When Y4P4Te3Se (space group Cm, no. 8) is calculated with PBEsol, the average distance between Se and its 5 nearest neighbours is 3.033 Å and the average distance between Te and its 5 nearest neighbours is 3.059 Å.